{"formula": "antifluorite Rb2Se", "xc": "DFT-PBEsol", "volume of the conventional unit cell (Z = 4) [Å³]": 503.5}